Calculated properties

CdTe2 in Pa-3, element: Te | r2SCAN+rVV10, harmonic | ratio of the lowest phonon gap's upper edge to its lower (1 if there is no gap) by r2SCAN: 1.39 | zero-point energy by r2SCAN: 17.1 meV per atom | vibrational entropy at 298 K by r2SCAN: 146.4 J/(mol K) | mean frequency of Te's vibrations by r2SCAN: 100 cm⁻¹ | mean force constant of Te by r2SCAN: 91 N/m | root-mean-square displacement of Te along one axis at 0 K by r2SCAN: 0.0416 Å